The point defect Sb_Sc in ScSbSe3 in P21/m (in the growth regime where the defect forms most readily) was studied in r2SCAN+rVV10 with HSE06 band edges (remark: further charges may be stable), where its ΔEf(q = 0) with the Fermi energy at the VBM equals 0.03 eV. The point defect Be_Al in alpha-aluminum oxide (in the growth regime where the defect forms most readily) was studied in r2SCAN with HSE06 band edges, where its ΔEf(q = +3) with the Fermi energy at the VBM equals 1.97 eV, its ΔEf(q = +2) with the Fermi energy at the VBM equals 2.17 eV, its ΔEf(q = +1) with the Fermi energy at the VBM equals 2.41 eV, its ΔEf(q = 0) with the Fermi energy at the VBM equals 2.25 eV and its ΔEf(q = -1) with the Fermi energy at the VBM equals 4.38 eV. Within r2SCAN with HSE06 band edges, O vacancy in SrTiSiO5 in C2/c (site 8f at 0.19 0.43 0.9, in the growth that favours it most) (remark: further charges may be stable) is found to have a ΔEf(q = +2) with the Fermi energy at the VBM of -6.92 eV. Within r2SCAN with HSE06 band edges, Li on Mg's site in CuMg2AlSe4 in I-42m (in the growth that favours it most) is found to have a ΔEf(q = 0) with the Fermi energy at the VBM of 0.57 eV and a ΔEf(q = -1) with the Fermi energy at the VBM of 1.47 eV.